Formula & Symmetry & Case & Theory & Remark & Result & lab value \\
\hline
wurtzite gallium mononitride & P6$_{3}$mc, no. 186 & B dopant on a Ga site paired with a Ga interstitial (B$_{\mathrm{Ga}}$–Ga$_{\mathrm{i}}$) & r2SCAN & B_Ga–Ga_i(+3) has rearranged away from the named sites & transition level above valence band (+3/+1) 1.25 eV & - \\
ordered ZnGeAs$_{0.5}$P$_{1.5}$ & C2, no. 5 & O dopant on an As site (OAs) & r2SCAN with HSE06 band edges & further charges may be stable & transition level above valence band (+1/-1) 0.77 eV; transition level below conduction band (+1/-1) 1.03 eV & - \\
calcium hydroxide chloride & P6$_{3}$mc, no. 186 & N dopant on an O site (NO) & DD-RSH-CAM & further charges may be stable & transition level above valence band (+3/+2) 1.69 eV; transition level below conduction band (+3/+2) 7.24 eV; transition level above valence band (+2/+1) 2.68 eV; transition level below conduction band (+2/+1) 6.26 eV; transition level above valence band (+1/0) 3.38 eV; transition level below conduction band (+1/0) 5.56 eV & - \\
ordered Hf$_{0.5}$Ti$_{0.5}$O$_{2}$ & P$\bar{1}$, no. 2 & vanadium dopant on a Hf site & r2SCAN with HSE06 band edges & further charges may be stable & transition level above valence band (+1/0) 2.43 eV; transition level below conduction band (+1/0) 2.48 eV; transition level above valence band (0/-1) 2.85 eV; transition level below conduction band (0/-1) 2.06 eV; transition level above valence band (-1/-2) 3.94 eV; transition level below conduction band (-1/-2) 0.98 eV & - \\
palladium diphosphide & C2/c, no. 15 & Ge dopant on a P site (GeP) & r2SCAN with HSE06 band edges & - & transition level above valence band (0/-1) 0.02 eV; transition level below conduction band (0/-1) 0.98 eV & - \\
AgI3O8 & Pnc2 & interstitial H & r2SCAN with HSE06 band edges & - & transition level above valence band (+1/-1) 2.02 eV; transition level below conduction band (+1/-1) 1.71 eV & - \\
Hf$_{3}$Ba$_{2}$O$_{8}$ & C2/m, no. 12 & Hf vacancy (VHf), site multiplicity 4, Wyckoff letter h, frac. coords 0 0.26 0.5 & r2SCAN with HSE06 band edges & further charges may be stable & transition level above valence band (+3/+2) 0.85 eV; transition level below conduction band (+3/+2) 4.86 eV; transition level above valence band (+2/+1) 0.89 eV; transition level below conduction band (+2/+1) 4.81 eV; transition level above valence band (+1/0) 1.49 eV; transition level below conduction band (+1/0) 4.21 eV & - \\
Cd(CH$_{4}$N$_{2}$S)$_{2}$(SCN)$_{2}$·2H$_{2}$O & P$\bar{1}$, no. 2 & N vacancy (VN) & HSE06 & - & transition level above valence band (-2/-3) 3.74 eV; transition level below conduction band (-2/-3) 0.99 eV & - \\
hafnium(IV) oxide & Pca2$_{1}$, no. 29 & Mo dopant on a Hf site (MoHf) & DD-RSH-CAM & further charges may be stable & transition level above valence band (-1/-2) 6.14 eV; transition level below conduction band (-1/-2) 1.05 eV; transition level above valence band (-2/-4) 6.22 eV; transition level below conduction band (-2/-4) 0.97 eV & - \\
Al$_{2}$CuAgO$_{4}$ & P$\bar{6}$m2, no. 187 & antisite Al on the Cu sublattice (AlCu) & r2SCAN with HSE06 band edges & further charges may be stable & transition level above valence band (+2/+1) 1.08 eV; transition level below conduction band (+2/+1) 1.26 eV; transition level above valence band (+1/0) 1.76 eV; transition level below conduction band (+1/0) 0.58 eV & - \\
ordered Ga$_{0.125}$Al$_{0.875}$N & Cm, no. 8 & Er dopant on a Ga site (ErGa) & r2SCAN with HSE06 band edges & 4f levels left out & transition level above valence band (+1/0) 0.41 eV; transition level below conduction band (+1/0) 4.81 eV & - \\
monoclinic Ag$_{3}$RbS$_{2}$ & C2/m, No. 12 & substitutional Dy on the Ag site, Wyckoff 4i, at 0.4 0 0.35 in direct coordinates & HSE06 & further charges may be stable; 4f levels left out & transition level above valence band (+2/+1) 1.06 eV; transition level below conduction band (+2/+1) 0.08 eV; transition level above valence band (+1/0) 1.12 eV; transition level below conduction band (+1/0) 0.02 eV & - \\
amorphous Si$_{42.86}$N$_{57.14}$ & - & Pb dopant on a Si site (PbSi), site average & HSE06 & this method failed its lab check in oxides; a learned potential made the glass; the carrier often lies away from the defect & transition level above valence band (+1/0) 0.46 eV; transition level below conduction band (+1/0) 3.75 eV & - \\
Sb$_{2}$F$_{7}$ & P2$_{1}$/m, no. 11 & interstitial H atom (H$_{\mathrm{i}}$) & HSE06 & - & transition level above valence band (+1/-1) 3.15 eV; transition level below conduction band (+1/-1) 2.20 eV & - \\
Cd$_{5}$OS$_{4}$ & I$\bar{4}$m2, no. 119 & interstitial H atom (H$_{\mathrm{i}}$) & r2SCAN with HSE06 band edges & - & transition level above valence band (+1/0) 1.72 eV; transition level below conduction band (+1/0) 0.02 eV & - \\
beta-calcium orthosilicate & - & interstitial H atom (H$_{\mathrm{i}}$) & HSE06 & - & transition level above valence band (+1/-1) 4.17 eV; transition level below conduction band (+1/-1) 2.47 eV & - \\
strontium tin oxide & Imma, no. 74 & Li dopant on a Sr site (LiSr) & HSE06 & The perfect crystal gains by a distortion that a defect or a carrier set off in another calculation, so it is probably unstable at 0 K, and these numbers are for the undistorted form & transition level above valence band (0/-1) 0.67 eV; transition level below conduction band (0/-1) 2.80 eV & - \\
cubic scandium(III) fluoride & - & Zn dopant on a Sc site (ZnSc) & HSE06 & - & transition level above valence band (0/-1) 1.31 eV; transition level below conduction band (0/-1) 7.49 eV & - \\
scheelite-type strontium molybdate(VI) & I4$_{1}$/a, no. 88 & O vacancy (VO) & HSE06 & further charges may be stable & transition level above valence band (+2/+1) 2.37 eV; transition level below conduction band (+2/+1) 2.88 eV; transition level above valence band (+1/0) 3.55 eV; transition level below conduction band (+1/0) 1.69 eV & - \\
3C-aluminium nitride & - & Mg dopant on an Al site (MgAl) & r2SCAN with HSE06 band edges & further charges may be stable & transition level above valence band (0/-1) 1.30 eV; transition level below conduction band (0/-1) 3.25 eV & AlN (P63mc): defect level above the valence band 510 meV (for Mg, acceptor, approximate value, optical and electrical measurements); AlN (wurtzite, P63mc): defect level above the valence band 0.51 eV (for Mg, acceptor) \\
kotoite (trimagnesium diborate) & - & N dopant on an O site (NO), on the 4g position, fractional coordinates 0.25, 0.68, 0 & r2SCAN with HSE06 band edges & - & transition level above valence band (0/-1) 2.95 eV; transition level below conduction band (0/-1) 4.32 eV & - \\
BaPdS2 & Cmcm & Pd vacancy & HSE06 & - & transition level above valence band (0/-2) 0.91 eV; transition level below conduction band (0/-2) 0.28 eV & - \\
chalcopyrite silver aluminum ditelluride & - & Sb dopant on a Te site (SbTe) & r2SCAN+rVV10 with HSE06 band edges & - & transition level above valence band (0/-1) 0.74 eV; transition level below conduction band (0/-1) 1.38 eV & - \\
Y4TiO4Se4 & C2/m & O vacancy, site 4i at 0.32 0 0.59 & DD-RSH-CAM & further charges may be stable; By its imaginary polar vibration the perfect crystal would distort at 0 K, and these numbers are for the undistorted form & transition level above valence band (+2/+1) 1.01 eV; transition level below conduction band (+2/+1) 0.55 eV & - \\
GaAl3N4 & P-43m & Si on Al's site & DD-RSH-CAM & - & transition level above valence band (+1/0) 5.39 eV; transition level below conduction band (+1/0) 0.10 eV & - \\
dimagnesium silicate & P$\bar{3}$m1, no. 164 & Cl dopant on an O site (ClO), Wyckoff site 6i, x = 0.19, y = 0.81, z = 0.22 & HSE06 & - & transition level above valence band (+1/-1) 5.11 eV; transition level below conduction band (+1/-1) 1.56 eV & - \\
hexagonal barium aluminum oxide & P6$_{3}$, no. 173 & Cl dopant on an O site (ClO), 6c (0.18, 0.68, 0.74) & HSE06 & - & transition level above valence band (+1/-1) 4.63 eV; transition level below conduction band (+1/-1) 1.17 eV & - \\
Y$_{3}$ONS$_{2}$ & C2/m, no. 12 & Eu dopant on an Y site (EuY), Wyckoff site 4i, x = 0.2, y = 0, z = 0.67 & r2SCAN with HSE06 band edges & - & transition level above valence band (0/-1) 1.94 eV; transition level below conduction band (0/-1) 1.29 eV & - \\
Cd$_{3}$TeS$_{2}$ & Fdd2, no. 43 & interstitial H atom (H$_{\mathrm{i}}$) & DD-RSH-CAM & - & transition level above valence band (+1/-1) 1.88 eV; transition level below conduction band (+1/-1) 0.21 eV & - \\
In$_{2}$CuAgS$_{4}$ & I$\bar{4}$2m, no. 121 & Mg dopant on a Cu site (MgCu) & r2SCAN with HSE06 band edges & further charges may be stable & transition level above valence band (+1/0) 1.07 eV; transition level below conduction band (+1/0) 0.01 eV & - \\
HP2-silicon(IV) sulfide & - & Si interstitial (Si$_{\mathrm{i}}$) & r2SCAN with HSE06 band edges & - & transition level above valence band (+4/+2) 0.15 eV; transition level below conduction band (+4/+2) 3.71 eV; transition level above valence band (+2/0) 1.77 eV; transition level below conduction band (+2/0) 2.09 eV; transition level above valence band (0/-1) 2.94 eV; transition level below conduction band (0/-1) 0.92 eV & - \\
ordered Cu$_{3}$Ta$_{0.5}$Nb$_{0.5}$Se$_{4}$ & F$\bar{4}$3m, no. 216 & F dopant on a Se site (FSe), 16e site (0.12, 0.12, 0.12) & HSE06 & - & transition level above valence band (+1/0) 1.66 eV; transition level below conduction band (+1/0) 0.64 eV & - \\